First-principles data

1. tetragonal TiNb2Mo [P4/mmm, tetragonal]: r2SCAN meta-GGA L* value 80, colour parameter a* 1, colour coordinate b* -1, C* value in CIELAB color space 2
2. DyH2Br [R-3m]: r2SCAN+rVV10 (remark: 4f levels left out) energy above the convex hull 0.0 meV per atom, theoretical density 6.58 g cm⁻³
3. rhombohedral Al4B6O15 [R3, rhombohedral], Al self-interstitial, at the chemical potential limit most favorable to the defect: r2SCAN with HSE06 band edges (remark: further charges may be stable) energy of defect formation with the Fermi level at the gap centre 4.65 eV
4. tetragonal Y2Pd5Si2 [P4/mmm, tetragonal]: GGA-PBEsol elastic stiffness constant C33 224.6 GPa, elastic stiffness constant C44 79.08 GPa, Hill-averaged Poisson ratio 0.314, longitudinal sound velocity vl (polycrystalline) 5.203 km s⁻¹, S-wave velocity of the polycrystalline material 2.712 km s⁻¹, θD^el 353.7 K